crystal	case	functional	(0/+) donor level above the valence band [eV]	(0/+) donor level below the conduction band [eV]
cubic RuTe₂	Br substitutional on Te (BrTe)	r2SCAN with HSE06 band edges	0.73	0.01